Formula & Symmetry & Case & Method & Remark & Energy of H2O's fragments side by side in RPBE [eV] \\
\hline
B2 TiCo & Pm-3m & (110) surface & RPBE & on (110), next to Co and Ti & -2.12 \\